{"compound": "sanguite (potassium trichloridocuprate(II))", "method": "r2SCAN+rVV10", "E_form [eV/atom]": -1.4, "expt.": "formation enthalpy = -667 kJ/mol (single crystal, 298.15 K)"}
{"compound": "tetragonal lead(II) titanate", "space_group": "P4mm", "method": "DFT (r2SCAN)", "remark": "doubtful", "electron effective mass m* [m_e]": 0.92}